DFT results

Formula; Space group; System; Functional; Lattice constant a [Å]; b-axis lattice constant [Å]; c lattice constant [Å]; D_calc [g/cc]; Mean nearest-neighbour (NN) spacing [Å]; Shortest Au–X distance (X in the first shell) [Å]
monoclinic ordered Cs1.5K0.5AuAs0.5P0.5; Pm, no. 6; -1% biaxial strain in the (001) plane; r2SCAN meta-GGA; 6.408; 6.565; 6.923; 5.661; 3.015; 2.390